monoclinic WP2, -3% biaxial strain in the (100) plane by PET-OMat-S (machine-learned potential) → strain energy Es 28.00 meV/atom, average in-plane stress (tensile positive) -10.53 GPa
w-AlN, -2.4% biaxial strain in the (11-20) plane by rMS-RPBEl → strain energy Es 15.40 meV/atom, average in-plane stress (tensile positive) -9.344 GPa
C2Cl2FNS in P212121, +1.2% biaxial strain in the (001) plane by r2SCAN+rVV10 → strain energy Es 0.228 meV/atom, average in-plane stress (tensile positive) 0.159 GPa
CdSnO3 in P21/m, -2.25% uniaxial strain along [010], other dimensions held by r2SCAN+D3(BJ) → strain energy Es 5.241 meV/atom, uniaxial stress σ (positive in tension) -5.136 GPa
TiF in R-3m, +2% biaxial strain in the (0001) plane by r2SCAN+D3(BJ) → strain energy Es 8.108 meV/atom, average in-plane stress (tensile positive) 5.085 GPa
InAlN2 in R3m, +0.8% biaxial strain in the (10-10) plane by PET-OMat-S (machine-learned potential) → strain energy Es 1.595 meV/atom, average in-plane stress (tensile positive) 2.401 GPa
Rh7Sn3 in C2/m, +3% uniaxial strain along [010] by r2SCAN (remark: doubtful) → strain energy Es 6.702 meV/atom
herzenbergite (SnS), -2.25% uniaxial strain along [010], other dimensions held by LDA (remark: doubtful: it relaxed to a cell whose proportions differ from the given one's by over 8%) → strain energy Es 3.992 meV/atom, uniaxial stress σ (positive in tension) -2.497 GPa
rhombohedral Ca3SiO5 in R3m, +1% uniaxial strain along [0001], other dimensions held by r2SCAN → strain energy Es 0.721 meV/atom, uniaxial stress σ (positive in tension) 1.681 GPa
rhombohedral graphite (C), -2% uniaxial strain along [0001] by rev-vdW-DF2 → strain energy Es 0.577 meV/atom, uniaxial stress σ (positive in tension) -0.905 GPa
ScRhSnAl4 in P4/mmm, +1% biaxial strain in the (100) plane by SevenNet-l3i5 (machine-learned potential) → strain energy Es 1.878 meV/atom, average in-plane stress (tensile positive) 1.607 GPa
HgSb2SeSCl2 in Cm, +2% biaxial strain in the (100) plane, other dimensions held by PBEsol → strain energy Es 2.369 meV/atom, average in-plane stress (tensile positive) 0.923 GPa
Cs2SrPb2Se4 in C2/m, -1.5% biaxial strain in the (001) plane by LDA → strain energy Es 2.414 meV/atom, average in-plane stress (tensile positive) -0.792 GPa
VPt2Al4 in R-3m, +1% uniaxial strain along [1-100] by SevenNet-l3i5 (machine-learned potential) (remark: not the ground state) → strain energy Es 0.569 meV/atom, uniaxial stress σ (positive in tension) 1.169 GPa